First-principles data

Er₅Au₂Bi (I4/mcm, #140) by DFT-r2SCAN -> G-modulus 27.6 GPa, Young's modulus E 73.1 GPa, Poisson's ratio 0.32, density 11.5 g/cm³, hydrostatic bulk modulus 69.5 GPa, universal elastic anisotropy (AU) 0.77
C7H12N4O3S (P21) by r2SCAN+rVV10 -> E_hull 154 meV atom⁻¹, cohesive energy 4.53 eV atom⁻¹, density 1.59 g/cm³
MnSn3 (P-1) by DFT-r2SCAN -> manganese 3d occupation number per atom 5.6, occupied Mn 3d band center relative to the Fermi level -3.11 eV, tin 5s occupation number per atom 1.6, occupied Sn 5s band center relative to the Fermi level -6.96 eV, tin 5p occupation number per atom 2.6, occupied Sn 5p band center relative to the Fermi level -3.16 eV
HfTaVO₆ (P4₂nm, #102), evaluated at temperature T = 300 K by r2SCAN+U -> heat-carrier mean free path (median) 48 nm, median phonon group velocity (heat-carrying modes) 3.0 km/s, median phonon scattering time for heat-carrying modes 12 ps
SrMnF₅ (C2/c, #15) by r2SCAN+U shifted to the HSE06 gap -> threshold energy for direct absorption of 1 per micrometer 4.21 eV, calculated onset energy in excess of the band gap Eg 0.19 eV, threshold energy for direct absorption of 10 per micrometer 6.71 eV, direct absorption coefficient at 589 nm 0.00 per μm, ideal solar cell efficiency for a 0.5 μm thick absorber with direct absorption only 0.0 %
Y₂SnSe₄ (C2/m, #12) by DFT-PBEsol (remark: doubtful) -> orientationally averaged electronic relative permittivity εr,∞ 9.794, n∞ (orientational average) 3.130
I-42m Ag2BaGeS4(100) on P63/mmc InSe(0001) by r2SCAN+rVV10 -> interface separation energy 0.231 J/m², smallest cross-interface atomic separation 3.37 Å, interface dipole potential step ΔV 0.118 eV
PdPtB (Pmn21) by DFT-r2SCAN -> bulk elastic modulus 209 GPa
SrCu₂F₈ (I422, #97) by r2SCAN + spin-orbit coupling (remark: The holes are so heavy that they may hop rather than move in bands, which the calculation assumes) -> undoped a-axis Seebeck coefficient at 900 K 285 μV/K, Seebeck coefficient along c at zero doping and T = 900 K -944 μV/K
K₃AuSn₄(010) slab (Pmmn, #59), K-terminated, with Sn beneath by DFT-r2SCAN (remark: The ionisation energy lies outside the usual range, so it may be wrong) -> tensile surface stress τ averaged over in-plane directions 0.2 N/m
Lu₂SSe₂ (Immm, #71), +2% [001] uniaxial strain by DFT (LDA) -> calculated Eg 0.8 eV
ordered Mg₀.₅Cd₀.₅Br₂ (R3̄m, #166) by r2SCAN+rVV10, averaged at 300 K -> mean hole effective mass mh* 3.30 m₀